At the r2SCAN+rVV10 level, Pb3Te2I2 (C2/m) shows a field gradient Vzz (Te) of -7.73 ×10²¹ V/m², a field gradient's asymmetry (Te) of 0.13, a field gradient Vzz (I) of 12.1 ×10²¹ V/m², a field gradient's asymmetry (I) of 0.29, a quadrupole coupling size (I) of 202 MHz and a highest NQR line (I) of 59.6 MHz.
At the DFT-r2SCAN level, Pa2TeO8 (C2/m) shows an elastic constant (C11) of 342 GPa, an elastic constant (C12) of 65.9 GPa, an elastic constant (C13) of 122 GPa, an elastic constant (C22) of 400 GPa, an elastic constant (C23) of 96.2 GPa and an elastic constant (C33) of 242 GPa.